LaTi$_{2}$InC (P4/mmm, tetragonal); WC (remark: another spin order may be lower); total moment μ$_{tot}$: 0.60 μB per formula unit
LiMnSc4S8 (Cm); r2SCAN; net magnetic moment: 4.00 μB/formula unit